r2SCAN shifted to the HSE06 gap run on CaZn2IrO6 (space group C2/c) finished: b-axis refractive index at 589 nm = 3.48, refractive index at 589 nm in a direction 27° from the a axis = 3.57, n at 589 nm along the indicatrix axis 21° from the crystallographic c axis = 3.86
r²SCAN run on TiMo2Si2C5 (space group R3m), +2% biaxial strain in the (0001) plane, other dimensions held finished: lowest q = 0 optical phonon frequency ν_opt (minus sign if imaginary) = 69.69 cm-1
r²SCAN run on NbGa3/ZnO(000-1) Schottky contact finished: interfacial energy γ = -0.38 J m⁻²
r2SCAN with HSE06 band edges run on LiCuO (space group I4/mmm), point defect Mg_Cu, in the growth that favours it most finished: defect formation energy E^f for a mid-gap Fermi level = 2.82 eV
HSE06 run on SrPo(BO3)2 (space group R-3) finished: theoretical smallest direct gap = 4.90 eV, theoretical SOC-corrected band gap = 3.85 eV, theoretical smallest direct gap including spin–orbit coupling (SOC) = 3.87 eV
r²SCAN run on MnAu6Zn (space group C2/m) finished: formation enthalpy = -0.17 eV atom⁻¹
r²SCAN run on V4AuGeC2 (space group P-6m2) finished: d_NN(V–C) = 2.00 Å, d_NN(V–Ge) = 2.62 Å, d_NN(V–Au) = 2.81 Å
r²SCAN run on CoV2Se4 (space group C2/m) (remark: the magnetic order is undecided) finished: magnetic moment per atom = 0.00 μB per atom